{"formula": "CaPtAs", "sg": "Pmc21, #26", "case": "Hf on the Ca site (Hf_Ca) (next to 4 As and 6 Pt), on 1 of 8 sublattice sites", "xc": "PBEsol", "energy of substitution [eV]": 0.79}
{"formula": "UPt2Sn", "sg": "P63/mmc, #194", "case": "Ga on the Sn site (Ga_Sn), on 1 of 8 sublattice sites", "xc": "PBEsol", "energy of substitution [eV]": 0.17}
{"formula": "AgIn2AsS2", "sg": "I-4m2, #119", "case": "Te on the As site (Te_As), on 1 of 5 sublattice sites", "xc": "HSE06", "remark": "doubtful: it includes the strain energy of another functional's geometry", "energy of substitution [eV]": 0.86}
{"formula": "V6RuCo", "sg": "Pm-3, #200", "case": "Cu on the Co site (Cu_Co), on 1 of 4 sublattice sites", "xc": "r2SCAN+rVV10", "energy of substitution [eV]": 0.64}